Computed values

Y5Sr2As5 [I4/mmm, #139]
functional: r2SCAN+rVV10
volume of the unit cell (24 atoms): 703.4 Å³
volume per atom: 29.31 Å³

strontium peroxide [Cmcm, #63]
functional: r2SCAN+D3(BJ)
unit cell volume (Z = 4): 205.3 Å³

Cu2MgSc2 [Cmmm, #65]
functional: r2SCAN
unit cell volume: 185.9 Å³
number of formula units Z: 2
volume per atom: 18.59 Å³

SnCdAg2S3Se [Cm, #8]
functional: HSE06
unit cell volume (Z = 2): 409.7 Å³

SnNb3C [Cmcm, #63]
functional: PBEsol
conventional cell volume: 318.8 Å³
number of atoms in the cell: 20

Ge7C [P-43m, #215]
functional: LDA
unit cell volume (Z = 1): 150.8 Å³

MoBaF6 [R-3, #148]
functional: PBEsol
conventional cell volume (hexagonal axes): 548.4 Å³
number of formula units Z: 3

scandium bromide [R-3, #148]
functional: SCAN+rVV10
unit-cell volume (hexagonal axes, 24 atoms): 716.2 Å³
volume per atom: 29.84 Å³

Au3Pd2Mg [P-1, #2]
functional: r2SCAN
unit cell volume (Z = 2): 197.4 Å³

PuCoBaSe3 [Cmcm, #63]
functional: r2SCAN+rVV10
unit cell volume (Z = 4): 631.7 Å³

LaSc2NC2 [P-3m1]
functional: MACE-MPA-0 (machine-learned potential)
cell volume V: 85.99 Å³
number of formula units Z: 1

NbNiCuIn [F-43m]
functional: PET-OMat-S (machine-learned potential)
volume of the conventional unit cell (16 atoms): 243.5 Å³

FeCo3 [Pmmn, #59]
functional: EAM (force field)
volume of the unit cell: 89.72 Å³
number of formula units Z: 2

selenium [P3121, #152]
functional: PBE+D3(BJ)
unit-cell volume (3 atoms): 73.29 Å³
volume per atom: 24.43 Å³

ferric oxide [C2/c, #15]
functional: r2SCAN+U
volume of the unit cell (Z = 8): 420.8 Å³
volume per atom: 10.52 Å³

LaMgCuAg [F-43m]
functional: r2SCAN
cell volume V: 353.4 Å³
number of formula units Z: 4